Calculated properties

PbHCl (No. 129)
functional: GGA-PBEsol
cell volume V: 111.1 Å³
number of atoms in the cell: 6
volume per atom: 18.52 Å³

VMnCoPt (No. 47)
functional: SevenNet-0 (machine-learned potential)
remark: doubtful: it relaxed to a cell whose proportions differ from the given one's by over 8%
unit cell volume: 53.68 Å³
number of formula units Z: 1
volume per atom: 13.42 Å³

WHfO4 (No. 65)
functional: GGA-PBE
conventional cell volume (Z = 2): 146.1 Å³

2H-YCuO2
functional: HSE06
unit cell volume: 122.5 Å³
number of formula units Z: 2

YMn2Ge2 (No. 139)
functional: BEEF-vdW
cell volume (10 atoms): 168.8 Å³

orthorhombic CuFe2S3
functional: PBE+D3
remark: D3 may have made this false
unit cell volume (24 atoms): 409.9 Å³

Sc2HfTl (P4/mmm)
functional: GGA-PBEsol
cell volume V (4 atoms): 89.14 Å³
volume per atom: 22.28 Å³

CrNpOS2 (No. 12)
functional: r²SCAN
cell volume: 331.4 Å³
number of atoms in the cell: 20
volume per atom: 16.57 Å³

Na2BaO2 (No. 164)
functional: BEEF-vdW
unit cell volume (Z = 1): 87.94 Å³

VPt8 (I4/mmm)
functional: r²SCAN
cell volume (Z = 2): 269.6 Å³

α-LiNH2 (I-4)
functional: r²SCAN
volume of the unit cell: 250.6 Å³
number of formula units Z: 8

MgPtH6 (No. 148)
functional: r²SCAN
unit cell volume (hexagonal axes, 24 atoms): 207.4 Å³

Cs3CuWS5 (Pnma)
functional: r2SCAN+rVV10
volume of the conventional unit cell (Z = 4): 1337 Å³

InGa2P2As (No. 44)
functional: GGA-PBEsol
volume of the unit cell: 270.9 Å³
number of formula units Z: 2

K2InBr3 (No. 139)
functional: vdW-DF-cx
volume of the conventional unit cell (12 atoms): 425.8 Å³

Sb2OS2 (No. 11)
functional: optB86b-vdW
unit cell volume: 207.6 Å³
number of atoms in the cell: 10
volume per atom: 20.76 Å³

NaGeP (No. 186)
functional: r2SCAN+rVV10
conventional cell volume (Z = 2): 127.3 Å³

SrB6 (No. 221)
functional: HSE06
unit cell volume: 73.20 Å³
number of atoms in the cell: 7

InPO2S2 (No. 1)
functional: GGA-PBEsol
conventional cell volume (Z = 1): 126.4 Å³

Ta2NiAl3 (R-3m)
functional: EAM (force field)
remark: doubtful: it relaxed to a cell whose proportions differ from the given one's by over 8%
unit cell volume (hexagonal axes): 287.4 Å³
number of atoms in the cell: 18

A15 V3Pd (No. 223)
functional: PET-OMAD-S (machine-learned potential)
unit-cell volume (8 atoms): 107.0 Å³

Hf2SnS6 (No. 12)
functional: r2SCAN+rVV10
unit cell volume (Z = 2): 410.2 Å³

pyrite-type IrTe2
functional: GGA-PBE
volume of the conventional unit cell: 279.8 Å³
number of atoms in the cell: 12
volume per atom: 23.32 Å³

KNaCdTe2 (No. 119)
functional: WC
volume of the unit cell: 326.8 Å³
number of atoms in the cell: 10

TaW3Mo2 (No. 38)
functional: r²SCAN
cell volume: 194.1 Å³
number of formula units Z: 2

V5TaSiC3 (P3m1)
functional: LDA
unit cell volume (Z = 1): 113.9 Å³

InO (No. 139)
functional: r2SCAN+rVV10
volume of the conventional unit cell (Z = 4): 144.2 Å³

Ruddlesden-Popper Sr3Fe2O6 (No. 139)
functional: HSE06
volume of the unit cell: 303.2 Å³
number of atoms in the cell: 22

CsNaCdSe2 (No. 119)
functional: r²SCAN
conventional cell volume (10 atoms): 309.7 Å³
volume per atom: 30.97 Å³

Zr3SnS8 (No. 164)
functional: r2SCAN+rVV10
volume of the conventional unit cell: 276.3 Å³
number of formula units Z: 1
volume per atom: 23.02 Å³

TiZn16Ge7Si8As32 (No. 81)
functional: r2SCANh
unit cell volume (Z = 1): 1405 Å³
volume per atom: 21.95 Å³

Rb4HCl3 (No. 221)
functional: PET-OMAD-S (machine-learned potential)
unit-cell volume (8 atoms): 270.2 Å³